crystal; space group; case; method; total magnetic moment in charge state +1 [μB]; total magnetic moment in charge state 0 [μB]; total magnetic moment in charge state -2 [μB]
HfO2; Pca21; Sc on Hf's site next to interstitial H; HSE; 1; 0; 0